compound, space group, method, result
monoclinic Nb2 Ni3, C2/m, PET-OMat-S (machine-learned potential), unit-cell volume (Z = 2) 137.5 Å³
rhombohedral Ge1 Pb4 Se2 Te3, R3m, r²SCAN, unit-cell volume (hexagonal axes) 929.0 Å³; number of atoms in the cell 30
rock-salt sodium fluoride, Fm-3m, LDA, unit-cell volume 89.54 Å³; number of atoms in the cell 8; volume per atom 11.19 Å³
tetragonal Au3 In1 Zr4, P4/mmm, LDA, unit-cell volume 151.6 Å³; number of atoms in the cell 8
cubic Hf1 Rh1 Sn1 Tc1, F-43m, r²SCAN, unit-cell volume 267.4 Å³; number of formula units Z 4
monoclinic Mn1 S1 Se1 Zn1, Cm, GGA-PBE, unit-cell volume (8 atoms) 178.9 Å³
monoclinic Mg1 Pt1 Zn1, Pm, PET-MAD-S 1.6 (machine-learned potential), unit-cell volume (Z = 2) 91.86 Å³; volume per atom 15.31 Å³
orthorhombic Fe2 Pd1 Pt1, Pmmm, GGA-PBEsol, unit-cell volume 53.15 Å³; number of atoms in the cell 4; volume per atom 13.29 Å³
orthorhombic Fe1 Mn1, Cmme, GGA-PBEsol, unit-cell volume (8 atoms) 85.44 Å³; volume per atom 10.68 Å³
Cu3VTe4, P-43m, HSE, unit-cell volume 213.5 Å³; number of atoms in the cell 8
tetragonal Co1 Ge4 Ni3 Y2, P-4m2, GGA-PBEsol, unit-cell volume (10 atoms) 154.1 Å³
triclinic Au1 Ga1 Ge1 Se1 Te3, P1, MACE-MPA-0 (machine-learned potential), unit-cell volume 213.8 Å³; number of atoms in the cell 7
Y2Au6Al3, R-3c, r²SCAN, unit-cell volume (hexagonal axes) 1265 Å³; number of atoms in the cell 66; volume per atom 19.17 Å³
orthorhombic ordered Mg0.75Zn0.25O, Cmmm, MACE-MPA-0 (machine-learned potential), unit-cell volume (16 atoms) 156.1 Å³
tetragonal Mn2 P2 Sr1, I4/mmm, r2SCAN+rVV10, unit-cell volume 194.6 Å³; number of formula units Z 2; volume per atom 19.46 Å³
half-Heusler LuPtBi, -, MACE-MPA-0 (machine-learned potential), unit-cell volume (12 atoms) 292.9 Å³